{"formula": "La2LiGe4Si2", "sg": "Cmmm", "xc": "r2SCAN", "quadrupole asymmetry parameter for silicon": 0.75}
{"formula": "Ga6RuLa2", "sg": "Fm-3m", "xc": "r2SCAN", "interband part of Im ε(ω) at a photon energy of 3 eV": 16, "interband part of Im ε(ω) at a photon energy of 5 eV": 10}
{"formula": "TiO2-II", "sg": "Pbcn", "case": "at 600 K", "xc": "r2SCAN", "κL [W/m·K]": 4.1, "κ_lat without phonon-isotope scattering [W/m·K]": 4.1, "phonon thermal conductivity for a grain size of 100 nm [W/m·K]": 3.6, "lattice thermal diffusivity αL [mm²/s]": 1.1, "isochoric heat capacity Cv [MJ/(m³ K)]": 3.72, "heat-capacity-weighted anharmonic linewidth (% of frequency)": 6.5}
{"formula": "PuGaBa2S5", "sg": "Cmc2_1", "xc": "r2SCAN+rVV10", "barium 5p occupation number per atom": 6.0, "Ba 5p-band center vs. VBM (occupied states) [eV]": -12.90, "gallium 4s occupation number per atom": 1.0, "Ga 4s-band center vs. VBM (occupied states) [eV]": -8.41, "gallium 4p occupation number per atom": 1.7, "plutonium 6d occupation number per atom": 2.1}